Formula, Symmetry, Method, Sliding barrier ΔE_slide [meV/Å²], Sliding barrier ΔE_slide (larger value if there are two inequivalent gaps) [meV/Å²]
PbSe3, P2_1/m, optB86b-vdW, 28.99, 28.99
Sc3Bi2Br2, R-3m, r2SCAN+D4, 1.02, 1.02